First-principles data

alpha-GaF3, fluorine interstitial (F_i) by r²SCAN with HSE06 band edges => transition level above valence band (+1/0) 1.79 eV, transition level below conduction band (+1/0) 5.96 eV, transition level above valence band (0/-1) 3.84 eV, transition level below conduction band (0/-1) 3.91 eV
Ru2P/AlAs(001) interface by DFT-r2SCAN => interface energy 1.01 J/m²
TmZn3P3 (P6_3/mmc) by DFT-r2SCAN (remark: 4f levels left out) => energy above hull 0.0 meV/atom, density 5.72 g/cm³
GaCrSe3 (Cmc2_1) by r²SCAN+rVV10 => rms displacement at 298 K (Se, a) 0.088 Å, rms displacement at 298 K (Se, b) 0.100 Å, rms displacement at 298 K (Se, c) 0.093 Å